PET-OMat-S+D3(BJ) (machine-learned potential) gives AlInGa6Te6S2 (No. 8) a Voigt–Reuss–Hill shear modulus of 16.52 GPa, an E_VRH of 41.33 GPa, a maximum zone-centre vibrational frequency of the computational cell of 374.5 1/cm, an excess enthalpy over a mechanical mixture of P3m1 InGa3Te3S and P3m1 AlGa3Te3S of -8.631 meV atom⁻¹ and a Poisson's ratio (Voigt–Reuss–Hill average) of 0.251. In experiments on CrF3 (R-3c), the ordered moment is 3 μB (for Cr, 4.2 K). optB86b-vdW gives CrF3 (No. 167) a Cr spin moment of 2.33 μ_B. r2SCAN predicts that Ca2YCu2Al7 (No. 166) has a Ca 3d partial density of states at the Fermi level per eV per Ca atom of 0.42, an Y 4d partial density of states at the Fermi level per eV per Y atom of 0.66, a Cu 3d partial density of states at the Fermi level per eV per Cu atom of 0.070 and an Al 3p partial density of states at the Fermi level per eV per Al atom of 0.27. r²SCAN+rVV10 shifted to the HSE06 gap gives C8H7KO2S (No. 14) a refractive index along the b axis at 589 nm of 1.76, a refractive index (589 nm, 27° from c) of 1.82 and a n (λ = 589 nm, E at 37° to a) of 1.91.